Calculated properties

WO3 in P63
functional: r2SCAN, at 0 K, by one route
Ps: 79.4 μC/cm2

ScO(OH) in #160
functional: r2SCAN, at 0 K, by one route
Ps: 47.0 μC/cm2

WOSCl in #5
functional: r2SCAN, at 0 K, by one route
Ps: 25.9 μC/cm2

AgBiSeS in #36
functional: r2SCAN+D4, at 0 K, by one route
Ps: 45.3 μC/cm2

MnSn2F6 in Ccc2
functional: r2SCAN, at 0 K, by one route
Ps: 48.1 μC/cm2

Fe₂InO₄ in #12
functional: r2SCAN, at 0 K, by one route
Ps: 0.0 μC/cm2

KAlTiO₄ in #82
functional: r2SCAN, at 0 K, by one route
Ps: 0.0 μC/cm2

H2O2 in P41212
functional: r2SCAN+D4, at 0 K, by one route
Ps: 0.0 μC/cm2

SrNb2Se4 in Pmn21
functional: r2SCAN+rVV10, at 0 K, by one route
Ps: 18.4 μC/cm2